Calculated properties

Crystal	Symmetry	Functional	Cell volume V [Å³]	Number of atoms in the cell	Volume per atom [Å³]
MgPdP	P-62m	r²SCAN	140.2	9	15.58